DFT results

According to r²SCAN, LaZn3Al [Cmme] has a shear modulus of 47.4 GPa, a Young's modulus of elasticity of 118 GPa, a Poisson coefficient of 0.25, a mass density of 6.14 g cm⁻³, a bulk modulus (K) of 78.2 GPa and an A^U of 0.59.
According to GGA-PBEsol, neutral Al on the As site (site 1 of 4) in InAl₅P₂As₄ [P1] (24-atom simulation cell, with respect to the elemental phases) (remark: doubtful) has an E_form of 3.5 eV.
At the r²SCAN+rVV10 level, CuP₁₅ [P1̄] shows an elastic constant C24 of 11.5 GPa, an elastic constant C25 of -4.4 GPa, an elastic constant C26 of 38.0 GPa, an elastic constant C34 of -2.6 GPa, an elastic constant C35 of -3.5 GPa and an elastic constant C36 of 6.2 GPa.
At the r²SCAN+rVV10 level, Ca₂EuSbBr₃ [P4/mmm] shows a net spin moment of 0.0 Bohr magnetons per atom.
At the rMS-RPBEl level, PdO₂F₅ [P1] shows a near-Fermi-level density of states (DOS, window half-width ≈ 0.2 eV) of 0.671 states/eV per atom.
According to r²SCAN, Ta5Nb2W5 [C2/m] has an orbital-resolved DOS at EF for Ta 5d (eV⁻¹ per Ta atom) of 0.80, an orbital-resolved DOS at EF for Nb 4d (eV⁻¹ per Nb atom) of 0.82 and an orbital-resolved DOS at EF for W 5d (eV⁻¹ per W atom) of 0.53.
At the r²SCAN level, In₂AlCrSe₆ [C2/c] shows an elastic constant C46 of 6.1 GPa.
At the HSE06 level, a complex of Ca substituting for Ga and a Ga vacancy in hexagonal gallium mononitride (remark: the host may rearrange around Ca_Ga–v_Ga(0); Ca_Ga–v_Ga can rearrange into a lower defect) shows a spin magnetic moment in the 0 charge state of 0 μB.
At the HSE06 level, CrCu2 [I4/mmm] (remark: not the ground state; doubtful) shows a near-Fermi-level density of states (DOS, window half-width ≈ 0.2 eV) of 0.522 states/eV per atom and a mean Fermi velocity ⟨vF⟩ of 4.527 10⁵ m/s.
At the PET-OMat-S (machine-learned potential) level, TaNbP2 [Pmm2] (+1.5% biaxial strain in the (010) plane) shows a strain energy of 6.742 meV atom⁻¹ and a half-trace of the in-plane stress tensor (compression negative) of 4.402 GPa.
At the r²SCAN+rVV10 level, La₃SbPO [P2₁/m] shows a La 5d orbital occupancy per atom of 1.8, a centre of gravity of the occupied La 5d states with respect to the Fermi energy of -3.00 eV, a La 4f orbital occupancy per atom of 0.2, a centre of gravity of the occupied La 4f states with respect to the Fermi energy of -2.83 eV, a Sb 5s orbital occupancy per atom of 1.5 and a centre of gravity of the occupied Sb 5s states with respect to the Fermi energy of -9.00 eV.
At the r²SCAN level, Na₅Y₄Si₄O₁₆F [I4̄] (evaluated at temperature T = 300 K) shows a frequency at 50% cumulative lattice thermal conductivity of 62 cm⁻¹ and a frequency at 90% cumulative lattice thermal conductivity of 265 cm⁻¹.
According to r²SCAN+U, delafossite CuCoO₂ (evaluated at temperature T = 600 K) has an upper cut-off frequency enclosing 50% of the integrated spectral thermal conductivity κ(ω) for 100 nm grains of 200 cm⁻¹ and an upper cut-off frequency enclosing 90% of the integrated spectral thermal conductivity κ(ω) for 100 nm grains of 340 cm⁻¹.
According to rev-vdW-DF2, ordered Cd₀.₅Hg₀.₅Se₀.₂₅Te₀.₇₅ [Pmm2] has a bulk elastic modulus of 38 GPa.
At the r²SCAN+U level, quadruple perovskite CaCu₃Mn₄O₁₂ (remark: may be too low, without LO-TO splitting) shows a frequency of the highest phonon mode of 707 cm⁻¹.
At the GGA-PBEsol level, dimagnesium tricarbide (Mg₂C₃) [C2/m] shows a minimum optical phonon frequency ω_min at the Γ point (imaginary modes negative) of 229.7 cm⁻¹.